SevenNet-l3i5 (machine-learned potential) predicts that tetragonal YMoPb (space group P4/nmm, No. 129) (in the unit cell of YMoGe) has a lowest optical phonon at the zone centre (negative if imaginary) of 44.76 cm⁻¹.
PET-OMat-S (machine-learned potential) gives Ba3GeS4 (space group P4/mmm) a lowest optical phonon at the zone centre (negative if imaginary) of -181.1 cm⁻¹.
DFT-HSE06 predicts that B19 VPt (space group Pmma, No. 51) (+4.5% [001] uniaxial strain) has a lowest optical phonon at the zone centre (negative if imaginary) of -84.57 cm⁻¹.
PBEsol+D3(BJ) predicts that tetragonal NaCl2 (space group I4/mmm, No. 139) has a lowest optical phonon at the zone centre (negative if imaginary) of 34.36 cm⁻¹.
DFT-r2SCAN gives rhombohedral Al4C3 (shear strain of +1.8% between the [0001] and [11-20] directions) a lowest optical phonon at the zone centre (negative if imaginary) of 177.5 cm⁻¹, a mean electronic relative permittivity of 7.245 and a long-wavelength refractive index (mean over directions) of 2.692. In the lab, unstrained Al4C3 (R-3m) shows a refractive index of 2.7 (at 589 nm, single value).
rVV10 predicts that monoclinic PtSeSO8 (space group Cm, No. 8) (-0.8% (010) biaxial strain) has a lowest optical phonon at the zone centre (negative if imaginary) of 71.55 cm⁻¹.
rev-vdW-DF2 predicts that tetragonal V3In (space group P4/mmm, No. 123) has a lowest optical phonon at the zone centre (negative if imaginary) of 145.6 cm⁻¹.
DFT (LDA) gives monoclinic Ga2SeSTe (space group Cc, No. 9) a lowest optical phonon at the zone centre (negative if imaginary) of 47.24 cm⁻¹.
PET-OMAD-S+D3(BJ) (machine-learned potential) gives monoclinic ordered Al2Se1.5S1.5 (space group Cm, No. 8) a lowest optical phonon at the zone centre (negative if imaginary) of 53.69 cm⁻¹.
DFT-r2SCAN predicts that HfFeGa5 (space group P4/mmm) (-3.6% uniaxial strain along [100]) (remark: doubtful) has a lowest optical phonon at the zone centre (negative if imaginary) of 95.04 cm⁻¹.
SevenNet-0+D3(BJ) (machine-learned potential) gives orthorhombic Zn2AlNS2 (space group Cmc2_1, No. 36) a lowest optical phonon at the zone centre (negative if imaginary) of 75.75 cm⁻¹.
DFT (LDA) predicts that CuS (space group Pmmn) has a lowest optical phonon at the zone centre (negative if imaginary) of 144.7 cm⁻¹.
CHGNet 0.3.0 (machine-learned potential) predicts that AlB2-type TiB2 (-1.5% [11-20] uniaxial strain) has a lowest optical phonon at the zone centre (negative if imaginary) of 223.5 cm⁻¹.
DFT-PBEsol predicts that trigonal ordered PtSi0.5Ge1.5 (space group P3m1, No. 156) has a lowest optical phonon at the zone centre (negative if imaginary) of 13.38 cm⁻¹.
Stillinger-Weber (force field) gives HgZn4Te4S (space group I-4) a lowest optical phonon at the zone centre (negative if imaginary) of 73.22 cm⁻¹.
PET-MAD-S 1.6 (machine-learned potential) gives trigonal In5GaP6 (space group P31m, No. 157) a lowest optical phonon at the zone centre (negative if imaginary) of 59.41 cm⁻¹, a mean lattice thermal conductivity at 300 K of 40.69 W/(m K), a lattice thermal conductivity across the c axis at 300 K of 40.52 W/(m K), a lattice thermal conductivity along the c axis at 300 K of 41.02 W/(m K) and a mean lattice thermal conductivity at 300 K with a single isotope of each element of 41.09 W/(m K).
PET-OMAD-S (machine-learned potential) gives monoclinic Zn3SbI3 (space group Pm, No. 6) a lowest optical phonon at the zone centre (negative if imaginary) of 31.91 cm⁻¹.
DFT-r2SCAN predicts that orthorhombic Ba2Cu3Ga (space group Pmm2, No. 25) has a lowest optical phonon at the zone centre (negative if imaginary) of 61.93 cm⁻¹.
DFT (LDA) predicts that Ga4NPAs2 (space group P-42m) has a lowest optical phonon at the zone centre (negative if imaginary) of 90.76 cm⁻¹.
DFT-r2SCAN gives orthorhombic Hf4PdAg (space group Cmmm, No. 65) a lowest optical phonon at the zone centre (negative if imaginary) of 46.44 cm⁻¹.
r²SCAN+D3(BJ) predicts that hexagonal Kr (space group P6_3/mmc, No. 194) (at 1 GPa) has a lowest optical phonon at the zone centre (negative if imaginary) of 35.04 cm⁻¹.
DFT-r2SCAN predicts that CaCoF6 (space group R-3m) has a lowest optical phonon at the zone centre (negative if imaginary) of -56.00 cm⁻¹.
PET-MAD-S 1.6 (machine-learned potential) gives trigonal Ta2TiCo9 (space group P-3m1, No. 164) (-3% (0001) biaxial strain) a lowest optical phonon at the zone centre (negative if imaginary) of 117.5 cm⁻¹.
DFT-PBEsol gives rhombohedral Ba2NiGe (space group R3m, No. 160) a lowest optical phonon at the zone centre (negative if imaginary) of 58.30 cm⁻¹, a resistivity from phonons at 300 K (in the basal plane) of 54.28 μΩ cm, a resistivity from phonons at 300 K (along c) of 106.2 μΩ cm and an electron-phonon coupling constant λ of 0.403.
DFT-r2SCAN predicts that orthorhombic Sr3PdAs4 (space group Immm, No. 71) ((001) biaxial strain, ε_∥ = +2.4%, ε_⊥ = 0) has a lowest optical phonon at the zone centre (negative if imaginary) of 51.26 cm⁻¹.
rVV10 gives trigonal ZrPtS2Se2 (space group P-3m1, No. 164) a lowest optical phonon at the zone centre (negative if imaginary) of 28.09 cm⁻¹.
DFT-PBEsol predicts that hexagonal ordered ZnS0.5Se0.5 (space group P6_3mc, No. 186) has a lowest optical phonon at the zone centre (negative if imaginary) of 44.10 cm⁻¹, a mean lattice thermal conductivity at 300 K of 15.58 W/(m K), a lattice thermal conductivity across the c axis at 300 K of 16.11 W/(m K), a lattice thermal conductivity along the c axis at 300 K of 14.53 W/(m K) and a mean lattice thermal conductivity at 300 K with a single isotope of each element of 16.29 W/(m K).
DFT-PBEsol gives rhombohedral YTiN2 (space group R-3m, No. 166) (in the unit cell of YHfN2) a lowest optical phonon at the zone centre (negative if imaginary) of 123.7 cm⁻¹.
r²SCAN+rVV10 gives KSnBrI2 (space group P21/m) a lowest optical phonon at the zone centre (negative if imaginary) of 15.12 cm⁻¹.
SG4 gives cubic MgPtCuIn (space group F-43m, No. 216) a lowest optical phonon at the zone centre (negative if imaginary) of 91.91 cm⁻¹.
rVV10 predicts that triclinic NbTe2Br2 (space group P-1, No. 2) (+1.5% (001) biaxial strain) has a lowest optical phonon at the zone centre (negative if imaginary) of 52.63 cm⁻¹.
DFT-HSE06 gives tetragonal Hf2Bi (space group I4/mmm, No. 139) a lowest optical phonon at the zone centre (negative if imaginary) of 53.30 cm⁻¹.